Simulation summary

K<sub>2</sub>Dy<sub>4</sub>Cu<sub>4</sub>S<sub>9</sub> [C2/m] by DFT-HSE06 (remark: 4f levels left out) → calculated E<sub>gap</sub> 1.78 eV